[DFT (r2SCAN)] Cu6Ag (space group I4/mmm): bulk modulus = 150 GPa